Compound	Symmetry	System	Method	Remark	Result	experiment
tellurium dibromide (TeBr2)	P21/c, no. 14	-	r2SCAN+rVV10	-	theoretical density 4.90 g/cm^3; energy above the convex hull of competing phases 93 meV/atom; cohesive energy (E_coh) 2.07 eV/atom	TeBr2 (phase not stated): density 5.24 g/cm³
half-Heusler ZrCoSb	-	Pb-on-Sb substitution, 1 of 8 replaced	r2SCAN+rVV10	doubtful: the moment doesn't fit the electron count, so bands are partly filled on this k-mesh	net spin magnetic moment per cell 0.748 μB; maximum site-projected spin moment 0.092 μB	-
NaMnP2O7	P1, no. 1	-	r2SCAN+U	-	theoretical density 3.43 g/cm^3; energy above the convex hull of competing phases 32 meV/atom	-
PtAlSi	Pnma	-	r2SCAN meta-GGA	-	planar-surface αs 33 %; Q_LSP (−ε′/ε″) at 633 nm 1.51; optical reflectivity at a wavelength of 633 nm 68 %; daylight transmittance at a film thickness of 10 nm 65 %	-
BaPbBr3Cl	Pmc21	-	a learned potential, harmonic, on a structure that the potential relaxed and DFT didn't	-	wavenumber of the lowest-lying q = 0 optical phonon computed with an ML potential (negative for an unstable mode) 15 cm-1; highest Γ-point phonon frequency without LO-TO splitting (machine-learning potential) 187 cm-1; phonon ω_min over cell-doubling q (ML potential, < 0 if imaginary) 7 cm-1; most negative phonon frequency (MLIP, 0 if no imaginary modes) 0 cm-1; highest phonon frequency from a machine-learned interatomic potential 204 cm-1; average phonon frequency from a machine-learning interatomic potential 96 cm-1	-
TaAl2B6	R-3m, no. 166	-	SCAN	-	mean density of states in a window of roughly ±0.4 eV centred on EF 0.140 states/eV per atom	-
Ba2CdPtO4	P4/mmm, no. 123	-	r2SCAN meta-GGA	-	ΔHf -1.84 eV/atom	-
PtAs2	Pa-3	-	r2SCAN+rVV10	-	shear modulus of elasticity 101 GPa; Young modulus 251 GPa	-